DFT results

wurtzite aluminium nitride (P63mc), Ti dopant on an Al site complexed with a Ge dopant on an Al site (Ti_Al–Ge_Al) by HSE -> magnetic moment (q = +2) 0 μ_B, magnetic moment (q = +1) 1 μ_B, magnetic moment (q = -1) 1 μ_B, magnetic moment (q = -2) 0 μ_B